Simulation summary

r2SCAN+rVV10 predicts that S in R-3 has a conventional cell volume (hexagonal axes) of 416.0 Å³ and a number of atoms in the cell of 18.

r2SCAN+rVV10 gives Be$_{3}$F$_{6}$Hg in R3m a cell volume V (hexagonal axes, Z = 12) of 2057 Å³.

PBEsol predicts that Hf3SnO8 in P4/mmm has a unit cell volume (Z = 1) of 127.9 Å³.

PBEsol+D3 predicts that BaCa$_{3}$H$_{4}$N$_{4}$ in I4mm has a cell volume of 303.7 Å³ and a number of atoms in the cell of 24.

MACE-MPA-0 (machine-learned potential) predicts that C$_{2}$SiZr in P3m1 has a cell volume (4 atoms) of 53.72 Å³.

PET-OMAD-S (machine-learned potential) gives Ga$_{3}$PtSr in I4mm a unit cell volume (Z = 2) of 200.7 Å³.

PBEsol predicts that As$_{2}$Mg$_{2}$Zn in P3m1 has a cell volume (Z = 1) of 98.95 Å³ and a volume per atom of 19.79 Å³.

r2SCAN predicts that Co3Ni5 in P2/m has a volume of the conventional unit cell (8 atoms) of 84.77 Å³ and a volume per atom of 10.60 Å³.

PBEsol predicts that AlPt$_{2}$Y in R-3m has a volume of the conventional unit cell (hexagonal axes, Z = 3) of 222.9 Å³.

PBEsol gives Al$_{3}$AsGaPSb$_{2}$ in Cm a conventional cell volume of 401.5 Å³ and a number of formula units Z of 2.

PBEsol gives Cd$_{3}$S$_{2}$Se in Cmc2$_{1}$ a unit-cell volume of 619.0 Å³, a number of atoms in the cell of 24 and a volume per atom of 25.79 Å³.

PBE gives HfLa$_{2}$O$_{7}$Ti in Imma a unit cell volume of 606.1 Å³ and a number of atoms in the cell of 44.

PBEsol gives GaLiPtZr in F-43m a cell volume V of 246.7 Å³ and a number of atoms in the cell of 16.

MACE-MPA-0 (machine-learned potential) gives Ca$_{2}$GaNaO$_{4}$ in I-42m (remark: doubtful: it relaxed to a cell whose proportions differ from the given one's by over 8%) a unit cell volume (16 atoms) of 254.7 Å³.

PBE predicts that CoMo$_{2}$ in Fm-3m (remark: not the ground state) has a unit-cell volume (Z = 4) of 188.5 Å³.

r2SCAN gives CLa$_{2}$SnY in P4/mmm a cell volume (Z = 1) of 134.5 Å³ and a volume per atom of 26.90 Å³.